* SiO2 [C222_1], shear strain of +1.2% between the [100] and [010] directions: r²SCAN+D3(BJ)-ATM orientationally averaged electronic relative permittivity εr,∞ 2.153, direction-averaged n(0) 1.467 [expt.: unstrained SiO2 (amorphous): refractive index 1.46 (glass); unstrained SiO2 (phase not stated): electronic permittivity 2.37]
* Ba4RhAsBrCl [P2/m], -1% uniaxial strain parallel to [010]: r²SCAN (remark: doubtful) orientationally averaged electronic relative permittivity εr,∞ 6.443, direction-averaged n(0) 2.538
* SrPtAs2O8 [C2/m]: r²SCAN+D3(BJ)-ATM orientationally averaged electronic relative permittivity εr,∞ 3.834, direction-averaged n(0) 1.958
* In2Ga2P3Sb [Cmm2]: AK13 (remark: doubtful) orientationally averaged electronic relative permittivity εr,∞ 9.648, direction-averaged n(0) 3.106
* Ag2Cd2I5Cl [Cm]: PBEsol orientationally averaged electronic relative permittivity εr,∞ 5.039, direction-averaged n(0) 2.245
* BiTeF [P6_3mc], under biaxial strain of -2% in the (0001) plane: SOGGA orientationally averaged electronic relative permittivity εr,∞ 9.411, direction-averaged n(0) 3.068